Calculations on the (101) surface of Ca3InP3 (space group Pnma) (ending in Ca over Ca, P and P, from the bulk band edges) with DFT-r2SCAN yield a surface electron affinity of 1.52 eV.

Calculations on monoclinic Sn5Se4(001) surface (space group P21/c, No. 14) (Sn-terminated, with Se beneath, from the bulk band edges) with r2SCAN+rVV10 yield a surface electron affinity of 4.64 eV.

Calculations on cubic molybdenum(IV) oxide(110) surface (space group Fm-3m, No. 225) (8.7 Å slab) with DFT-HSE06 yield a surface electron affinity of 2.89 eV.

With r2SCAN+U, we obtain for monoclinic Fe(BF4)F(110) surface (space group C2/c, No. 15) (F-terminated, with BF beneath, from the bulk band edges) a surface electron affinity of 3.71 eV.

Calculations on hexagonal LiEu4(CN2)3I3(10-10) surface (space group P63/mmc, No. 194) (I-terminated, with 2 Eu beneath, from the bulk band edges) with DFT-HSE06 yield a surface electron affinity of 0.90 eV.

Calculations on the (010) facet of ferruccite (sodium fluoborate) (space group Cmcm, No. 63) (terminated by 2 F, with NaB beneath, from the bulk band edges) with DFT-HSE06 yield a surface electron affinity of 0.57 eV.

Calculations on monoclinic Ag2CuFeF7(11-1) surface (space group C2/c, No. 15) (F-terminated, with F and F beneath, from the bulk band edges) with r2SCAN+U yield a surface electron affinity of 5.92 eV.

With DFT-HSE06, we obtain for monoclinic Ag2Cu2TeO6(001) surface (space group C2/m, No. 12) (terminated by half a layer of Ag, with 2 O beneath, from the bulk band edges) a surface electron affinity of 2.46 eV.

With DFT-HSE06, we obtain for monoclinic Cu3In2GaSe6(20-1) surface (space group C2, No. 5) (Se-terminated, with Cu3In3Se4 beneath, from the bulk band edges) a surface electron affinity of 4.64 eV.

With r2SCAN+U, we obtain for the (001) facet of fenaksite (KNaFeSi4O10) (O-terminated, with O and NaFe beneath, from the bulk band edges) a surface electron affinity of 2.50 eV.

Calculations on a sheet of GeBiSbTe4 (ε_biax = +3.6% in plane) with HSEsol (remark: doubtful) yield an electron affinity of 5.52 eV.

Calculations on monoclinic Ag3HfF7(010) surface (space group Cm, No. 8) (AgF-terminated, with F beneath, from the bulk band edges) with DFT-HSE06 yield a surface electron affinity of 4.18 eV.